We ran vdW-DF on GaAl3 (C2/m) and found that its cell volume V (8 atoms) is 144.2 Å³.